Calculated properties

| compound | symmetry | method | remark | energy of formation [eV/atom] |
|---|---|---|---|---|
| GaHf4In | C2/m | LDA | doubtful: it includes the strain energy of another functional's geometry | -0.27 |
| Ag3CuS2 | R-3m | LDA | doubtful: it includes the strain energy of another functional's geometry | 0.02 |
| GaLiS4Zn2 | I-42m | r²SCAN+D4 | - | -1.15 |
| Bi4Se3 | R-3m | vdW-DF-cx | doubtful: it includes the strain energy of another functional's geometry | -0.30 |